compound, space group, case, functional, Seebeck coefficient at 900 K (doping 1e+18 per cm³) [μV/K], Seebeck coefficient at 900 K (doping 1e+19 per cm³) [μV/K], Seebeck coefficient at 900 K (doping 1e+20 per cm³) [μV/K], Seebeck coefficient at 900 K (doping 1e+21 per cm³) [μV/K]
BaZn(SeO4)2, "R-3, no. 148", valence-band holes, HSE06 + spin-orbit coupling, 883, 685, 486, 288